First-principles data

* monoclinic HfPtS2Se2 [Pm], isolated sheet, 1 layer: MACE-MPA-0+D3(BJ) (machine-learned potential) cleavage energy 0.57 J/m²
* 3R-MoS2 [R3m], sheet, 5 layers: PBE+D3(BJ) cleavage energy 0.55 J/m²
* AgBiOCl2 [Cmcm], sheet, 1 layer: PET-MAD-S 1.6+D3(BJ) (machine-learned potential) cleavage energy 1.02 J/m²
* monoclinic ordered Zr0.5Ti0.5Te2 [P2/m], isolated sheet, 2 layers: PBE+D3(BJ) cleavage energy 0.63 J/m²